Simulation summary

ScSCl (Pmmn, orthorhombic)
functional: HSE06+D3
average volume per atom: 23.7 Å³/atom

KBiCuCl5 (C2/c)
functional: r2SCAN+rVV10
ΔE_f: -1.34 eV atom⁻¹

yttrium oxide (YO2) (P-1, triclinic)
functional: r2SCAN
K/μ: 2.28
speed of longitudinal sound waves: 6.52 km s⁻¹
transverse elastic wave velocity v_t: 3.43 km s⁻¹
mean sound velocity v_m: 3.83 km s⁻¹
Θ_D: 479 K
glass limit of κ_lat: 1.3 W/m·K

trinickel silicide (Ni3Si) (Pm-3m, cubic), -2% biaxial strain in the (110) plane
functional: PBEsol
theoretical energy band gap: 0.00 eV
experiment: unstrained Ni3Si (Pm-3m): band gap 0 eV (metallic, no gap)

RhCu2In intermetallic (P4/mmm, tetragonal)
functional: MACE-MPA-0 (machine-learned potential)
elastic stiffness c44: 75.11 GPa
isotropic Poisson ratio (VRH): 0.320
polycrystalline longitudinal sound velocity: 4.691 km s⁻¹
aggregate shear-wave velocity V_S: 2.415 km s⁻¹
Debye temperature Θ_D from the average sound velocity: 328.6 K

YHfNi2 (P4/mmm)
functional: SOGGA
Debye temperature Θ_D from the average sound velocity: 272.6 K

NaZnP (P4/nmm), interstitial Na, in the growth that favours it most
functional: r2SCAN with HSE06 band edges
E_f(q = +1, E_F = E_VBM): 0.66 eV
E_f(q = 0, E_F = E_VBM): 2.41 eV

wurtzite zinc oxide, chlorine–gallium defect pair (ClO–GaZn)
functional: r2SCAN
pair binding energy for (Cl_O-Ga_Zn)^•• formed from Cl_O^• + Ga_Zn^• (isolated defects minus complex): -0.89 eV